Calculated properties

Compound	Symmetry	Case	Theory	Remark	Result	measured
B20 PtAl	P213	-	optPBE-vdW	-	near-Fermi-level density of states (DOS, window half-width ≈ 0.2 eV) 0.229 states/eV per atom	-
TaHf3C	Pm-3m	-	HSE06	-	near-Fermi-level density of states (DOS, window half-width ≈ 0.2 eV) 0.955 states/eV per atom; Hill-averaged shear modulus G_H 85.54 GPa; modulus of elasticity (Hill average) 218.4 GPa; elastic modulus C11 275.9 GPa; elastic modulus C12 106.4 GPa; elastic modulus C44 86.05 GPa	-
rock-salt LaSb	Fm-3m	-	PBEsol	-	near-Fermi-level density of states (DOS, window half-width ≈ 0.2 eV) 0.153 states/eV per atom; average v_F 5.018 10⁵ m/s; total energy with respect to the P4/mmm structure -227.5 meV atom⁻¹	-
Al6Ta	-	(101) slab, thickness ≈ 8 Å, indexed as {771} in the underlying cubic cell, Ga substituted for the outermost Al	HSE06	-	near-Fermi-level density of states (DOS, window half-width ≈ 0.2 eV) 0.414 states/eV per atom	-
Cu3Rh2	R-3m	(0001) in-plane biaxial strain of +1%	SG4	-	near-Fermi-level density of states (DOS, window half-width ≈ 0.2 eV) 0.877 states/eV per atom; strain energy E_s 3.127 meV atom⁻¹; half-trace of the in-plane stress tensor (compression negative) 3.955 GPa	-
NiTiCaAs2	I-4m2	-	LDA	-	near-Fermi-level density of states (DOS, window half-width ≈ 0.2 eV) 0.255 states/eV per atom	-
CuNb6AsP	P-6	(0001) in-plane biaxial strain of +2.4%	vdW-DF-cx	-	near-Fermi-level density of states (DOS, window half-width ≈ 0.2 eV) 0.891 states/eV per atom	-
Mo4N3	R-3m	-	r2SCAN+SOC	-	near-Fermi-level density of states (DOS, window half-width ≈ 0.2 eV) 0.577 states/eV per atom	-
InGa2Zr	P4/mmm	-	r2SCAN	-	near-Fermi-level density of states (DOS, window half-width ≈ 0.2 eV) 0.441 states/eV per atom; direction-averaged Drude plasma frequency 6.864 eV; basal-plane Drude plasma energy ħω_p 6.984 eV; Drude plasma frequency for light polarized along c 6.618 eV; ρ × λ (directional average) 10.18 10⁻¹⁶ Ω m²; bulk resistivity × MFP, basal plane 9.739 10⁻¹⁶ Ω m²	-
MoCr2Ge	Ama2	at 3 GPa	r2SCAN	-	near-Fermi-level density of states (DOS, window half-width ≈ 0.2 eV) 0.656 states/eV per atom	-
Nb4AlC2P	P-6m2	-	PBEsol	-	near-Fermi-level density of states (DOS, window half-width ≈ 0.2 eV) 0.372 states/eV per atom; Hill-averaged shear modulus G_H 130.7 GPa; modulus of elasticity (Hill average) 323.0 GPa; elastic modulus C11 354.1 GPa; elastic modulus C12 100.2 GPa; elastic modulus C13 152.0 GPa	-
SnCo8	I4/mmm	-	LDA	-	near-Fermi-level density of states (DOS, window half-width ≈ 0.2 eV) 1.089 states/eV per atom; spin polarisation of the electronic states near the Fermi level -55.63 %; maximum site-projected spin moment 1.410 Bohr magnetons	-
ZrPd2Cu	Pmmn	(100) surface, 4.6 Å film	r2SCAN+SOC	-	near-Fermi-level density of states (DOS, window half-width ≈ 0.2 eV) 0.466 states/eV per atom	-
AlNi2Mn	Fm-3m	-	HSE06	-	near-Fermi-level density of states (DOS, window half-width ≈ 0.2 eV) 0.190 states/eV per atom; spin polarisation of the electronic states near the Fermi level 13.44 %; maximum site-projected spin moment 4.135 Bohr magnetons	-
Au2PSe4	I-42m	on the lattice of Cu2PSe4	r2SCAN+rVV10+SOC	-	near-Fermi-level density of states (DOS, window half-width ≈ 0.2 eV) 0.597 states/eV per atom	-
ordered Nb2W0.5Mo2.5	P4/mmm	(110) surface plane, 4.5 Å thick	PBEsol	doubtful	near-Fermi-level density of states (DOS, window half-width ≈ 0.2 eV) 1.486 states/eV per atom	-
TiHfOS	R3m	-	r2SCAN+rVV10	-	near-Fermi-level density of states (DOS, window half-width ≈ 0.2 eV) 0.453 states/eV per atom; average v_F 3.908 10⁵ m/s; direction-averaged Drude plasma frequency 4.424 eV; basal-plane Drude plasma energy ħω_p 4.829 eV; Drude plasma frequency for light polarized along c 3.475 eV; ρ × λ (directional average) 13.06 10⁻¹⁶ Ω m²	-
Au2SmGe2	I4/mmm	-	PBEsol+SOC	-	near-Fermi-level density of states (DOS, window half-width ≈ 0.2 eV) 2.114 states/eV per atom; maximum site-projected spin moment 5.397 Bohr magnetons; largest orbital moment magnitude on any atom 2.018 Bohr magnetons	-
η2-CuAl	-	+2.25% biaxial (001) strain at constant perpendicular cell length	TPSS	-	near-Fermi-level density of states (DOS, window half-width ≈ 0.2 eV) 0.216 states/eV per atom	-
Al4NiRhRu2	Pmm2	-	r2SCAN	-	near-Fermi-level density of states (DOS, window half-width ≈ 0.2 eV) 0.209 states/eV per atom	-
NiPrO2	P4/mmm	-	PBEsol	-	near-Fermi-level density of states (DOS, window half-width ≈ 0.2 eV) 1.916 states/eV per atom; average v_F 0.877 10⁵ m/s; spin polarisation of the electronic states near the Fermi level 86.46 %; maximum site-projected spin moment 1.882 Bohr magnetons	-
Sn2TaHf2Se10	C2/m	two-dimensional crystal, thickness 1 layer	r2SCAN	-	near-Fermi-level density of states (DOS, window half-width ≈ 0.2 eV) 0.128 states/eV per atom	-
Mo4NbSi	Amm2	under uniaxial strain of +2% in the [001] direction, other dimensions fixed	r2SCAN+SOC	-	near-Fermi-level density of states (DOS, window half-width ≈ 0.2 eV) 0.795 states/eV per atom; strain energy E_s 6.624 meV atom⁻¹; uniaxial normal stress (compression negative) 6.787 GPa	-
Co2Ge3	C2/c	-	mBEEF	-	near-Fermi-level density of states (DOS, window half-width ≈ 0.2 eV) 0.402 states/eV per atom	-
In2KTlO2	Cm	pressurized to 4 GPa	MGGAC	-	near-Fermi-level density of states (DOS, window half-width ≈ 0.2 eV) 0.097 states/eV per atom	-
Mn3Si	Fm-3m	-0.5% biaxial strain in the (001) plane	PBEsol	doubtful	near-Fermi-level density of states (DOS, window half-width ≈ 0.2 eV) 0.999 states/eV per atom; average v_F 1.793 10⁵ m/s; spin polarisation of the electronic states near the Fermi level 71.97 %; maximum site-projected spin moment 2.213 Bohr magnetons; strain energy E_s 0.585 meV atom⁻¹; half-trace of the in-plane stress tensor (compression negative) -1.493 GPa	unstrained Mn3Si (D0_3, Fm-3m): ordered moment = 1.72 μB (for Mn, 4.2 K, C site)
FeNb5	P4/mmm	(001) in-plane biaxial strain of +1.6%	r2SCAN	-	near-Fermi-level density of states (DOS, window half-width ≈ 0.2 eV) 1.069 states/eV per atom; spin polarisation of the electronic states near the Fermi level 6.21 %; maximum site-projected spin moment 2.258 Bohr magnetons; strain energy E_s 6.113 meV atom⁻¹; half-trace of the in-plane stress tensor (compression negative) 3.594 GPa	-
L12 Ir3Ti	-	pressurized to 8 GPa	PBEsol	-	near-Fermi-level density of states (DOS, window half-width ≈ 0.2 eV) 0.656 states/eV per atom; average v_F 5.046 10⁵ m/s	-
Ir8BaP4	I4/m	(110) surface plane, 14.6 Å thick	PBEsol	-	near-Fermi-level density of states (DOS, window half-width ≈ 0.2 eV) 0.421 states/eV per atom	-
Mo2Ru2Nb3	R-3m	-	optB88-vdW	-	near-Fermi-level density of states (DOS, window half-width ≈ 0.2 eV) 0.951 states/eV per atom	-
ZnCuO2	P3m1	-	PBEsol	-	near-Fermi-level density of states (DOS, window half-width ≈ 0.2 eV) 0.685 states/eV per atom; average v_F 2.147 10⁵ m/s	-
AgNiMg2	P4/mmm	-	HSE06	-	near-Fermi-level density of states (DOS, window half-width ≈ 0.2 eV) 0.362 states/eV per atom; average v_F 7.926 10⁵ m/s	-